r²SCAN+U+rVV10 predicts that TlYCrCl6 [C2] has a μ_0M of 0.18 T.
hybrid DFT (HSE06) gives the oxygen–vacancy complex (O_C–Va_C) in 4H-carborundum a metastable (+3/+4) charge transition level above the VBM of 0.28 eV, a metastable (+3/+4) charge transition level below the CBM of 2.86 eV, a metastable (+2/+3) charge transition level above the VBM of 0.26 eV and a metastable (+2/+3) charge transition level below the CBM of 2.88 eV.
DFT (r2SCAN) gives CuMgRhZn [F-43m] a R(450 nm) of 48 %, a R(550 nm) of 58 %, a R(633 nm) of 64 % and a R(650 nm) of 65 %.
r²SCAN+rVV10 gives CdK2SSe [P21/m] a hull distance of 48 meV/atom, a cohesive energy of 2.92 eV atom⁻¹ and a density of 3.33 g/cc.
DFT (r2SCAN) gives Mg2Pd5Si [Pbam] a L* (CIELAB colour) of 83, an a* (CIELAB colour) of 2, a CIE 1976 b* coordinate of 4 and a chroma (C*_ab) of 4.
DFT (r2SCAN) predicts that TbCuIn [P-62m] has a C11 of 141 GPa, a C12 of 40.9 GPa, a C13 of 72.3 GPa, a C33 of 102 GPa and a C44 of 65.8 GPa.
r²SCAN+rVV10 shifted to the HSE06 gap gives Br3CaFr [Pm-3m] a long-wavelength refractive index of 1.76, an optical permittivity ε_opt of 3.10, a n at 589 nm of 1.79, an Abbe coefficient of 35, a lowest photon energy with direct absorption coefficient α_dir ≥ 1 μm⁻¹ of 5.76 eV and a calculated energy difference ΔE (absorption onset minus band gap) of 0.23 eV.
DFT (r2SCAN) predicts that LiMnO6Te [P312] has a DOS at the Fermi level (SOC included) of 0.43 per eV per atom.
DFT (r2SCAN) predicts that the (110) surface of Sb3O4Cl [P2/c] (ending in Sb over O, from the bulk band edges) has a surface electron affinity of 2.66 eV.
r²SCAN+rVV10 predicts that cubic SrTiO3(110)/cubic ZnS(110) has a W_sep of 1.06 J/m², a shortest distance across the interface of 2.02 Å and an interface dipole barrier of -1.25 eV.
r²SCAN+U gives Ba2CuIrO6 [I4/mmm] a hull distance of 10 meV/atom, a density of 7.82 g/cc and a ΔE_f with SOC of -1.889 eV atom⁻¹.
revPBE0 predicts that β-SrBr2 [Fm-3m] has a lowest zone-center optical phonon frequency (negative if imaginary) of 92.07 cm⁻¹.
DFT (r2SCAN) gives H5Mg2Ni2 [P4/mmm] a heat of formation of -0.21 eV atom⁻¹.
r²SCAN+rVV10 gives the (100) surface of chalcopyrite LiInTe2 [I-42d] (remark: perhaps lowered by a distortion) a specific surface energy of 0.52 J/m².
r²SCAN-L gives AlGaInN3 [I4mm] an atomic volume of 11.0 Å3/atom.
r²SCAN+rVV10 with HSE06 band edges predicts that CdI2 on PbFI has a conduction-band offset (CdI2 minus PbFI) of 0.643 eV.
hybrid DFT (HSE06) predicts that AlNi [R-3m] has a lowest zone-center optical phonon frequency (negative if imaginary) of 197.4 cm⁻¹.
r²SCAN+rVV10 predicts that Bi4Sr3Zn2 [C2/m] has a DOS at the Fermi level (SOC included) of 0.47 per eV per atom.
TASK predicts that Fe2O9Sr3Ti [P4/mmm] (+1.6% [110] uniaxial strain, lateral dimensions fixed) has a density of states within about 0.4 eV of the Fermi energy of 0.137 states/eV per atom, a spin polarization near E_F of 32.62 % and a largest atomic spin magnetic moment of 3.633 Bohr magnetons.
DFT (PBEsol) gives BeZnSeTe [P3m1] (at 1 GPa) (remark: doubtful: the differences between the cells may be largely numerical noise or rounding) a lowest zone-center optical phonon frequency (negative if imaginary) of 56.80 cm⁻¹.
DFT (r2SCAN) gives BiP2S3Sc6 [C2/m] a C44 of 80.7 GPa, a C55 of 52.5 GPa, a C66 of 51.4 GPa, a C15 of 10.5 GPa, a C25 of -6.5 GPa and a C35 of -5.2 GPa.
DFT (r2SCAN) predicts that CaIrLaZn [Amm2] has an atomic volume of 24.6 Å3/atom.
DFT (r2SCAN) predicts that Cu2GeS4Sr [P3221] has a refractive index n_⊥ for polarisation normal to c of 2.641 and a n_c of 2.633.
r²SCAN+rVV10 with HSE06 band edges predicts that In vacancy in In2AsP [I-42d] (remark: further charges may be stable) has a (-3/+1) charge transition level above the VBM of 0.75 eV and a (-3/+1) charge transition level below the CBM of 0.15 eV.
r²SCAN+rVV10 with HSE06 band edges gives rhombohedral YOF(0001) on an orthorhombic Au2O3(100) substrate a valence-band offset (YOF minus Au2O3) of 0.10 eV and a conduction-band offset (YOF minus Au2O3) of 4.26 eV.
DFT (r2SCAN) predicts that AuGa3Y2 [P3m1] has a N(E_F) of 0.20 per eV per atom.
DFT (r2SCAN) gives the Mössbauer signal from 151Eu nuclei in EuF4H2 [Fddd] a chemical isomer shift of europium with respect to EuF3 of -15.6 mm/s, an e²qQ for Eu of 4.95 mm/s, a europium electric field gradient (V_zz) of 3.94 ×10²¹ V/m² and an EFG asymmetry parameter η at the Eu site of 0.07.
r²SCAN+rVV10 gives C10H13N3O6 [P1] an electron occupation of the 2p subshell per carbon atom of 2.5, an occupied C 2p band center relative to the valence band maximum of -5.35 eV, an electron occupation of the 1s subshell per hydrogen atom of 0.6, an occupied H 1s band center relative to the valence band maximum of -6.62 eV, an electron occupation of the 2p subshell per oxygen atom of 4.7 and an occupied O 2p band center relative to the valence band maximum of -3.12 eV.
r²SCAN+rVV10 predicts that Ag(111) on TiN(110) (rock salt structure) has a W_sep of 1.94 J/m², a work of adhesion (limited to the metal's work of cohesion) of 1.94 J/m², a contact angle θ of 55 deg and a vertical distance across the interface of 2.42 Å.
hybrid DFT (HSE06) gives an iron substitutional on silicon (Fe_Si) in non-crystalline Na2Si2O5 (site-averaged) (remark: this method missed its lab check; a learned potential made the glass; HSE06 spreads holes too much in silica) a vertical level position in the gap measured from E_V, charge change +1 to 0 of 2.67 eV, a vertical defect level below E_c, charge state +1 to 0 of 2.55 eV, a vertical level position in the gap measured from E_V, charge change 0 to -1 of 3.67 eV, a vertical defect level below E_c, charge state 0 to -1 of 1.54 eV, a vertical level position in the gap measured from E_V, charge change -1 to 0 of 0.37 eV and a vertical defect level below E_c, charge state -1 to 0 of 4.85 eV.
r²SCAN+rVV10 with HSE06 band edges gives a vacant calcium site (Va_Ca) in AsCa3Cl3 [Pm-3m] (remark: further charges may be stable) a PL band width W(300 K) for electron capture by the -1 state of 0.38 eV.
TM predicts that Cl5Cs2OTa [I4mm] has an effective mass of electrons of 1.56 m_e.